V3Mn2Ni (P4/mmm); r2SCAN; ⟨μ_spin(Mn)⟩ including induced moments 2.44 μB
Al2 Br8 Ni1 (C2/c); r²SCAN+U+rVV10; ⟨μ_spin(Ni)⟩ including induced moments 2 μB
C12H12CoN2O6V2 (P-1); r²SCAN+rVV10; ⟨μ_spin(Co)⟩ including induced moments 3 μB
SrGaF6 (R-3m); r2SCAN; ⟨μ_spin(F)⟩ including induced moments 0.17 μB
TiV2Ga2 (P4/mbm); r2SCAN; ⟨μ_spin(V)⟩ including induced moments 1.06 μB
Cl4 Fe1 Mn1 (C2/m); r²SCAN+U+rVV10; ⟨μ_spin(Mn)⟩ including induced moments 5 μB; ⟨μ_spin(Fe)⟩ including induced moments 4 μB
F6 Rb2 Tc1 (P-3m1); r2SCAN; ⟨μ_spin(Tc)⟩ including induced moments 3 μB
MoO(PO4) (Fdd2); r²SCAN+U (remark: Some of its fitted couplings may be false, so none of these values can be relied on); ⟨μ_spin(Mo)⟩ including induced moments 1 μB
CaMnO3 (P6322); r2SCAN; ⟨μ_spin(Mn)⟩ including induced moments 2.84 μB
Ca1 Cu1 O4 Pt1 (Imma); r²SCAN+U; ⟨μ_spin(Cu)⟩ including induced moments 1 μB
In1 O5 V2 (Cmcm); r2SCAN; ⟨μ_spin(V)⟩ including induced moments 1.5 μB
ferropseudobrookite (iron dititanate); r²SCAN+U; ⟨μ_spin(Fe)⟩ including induced moments 4 μB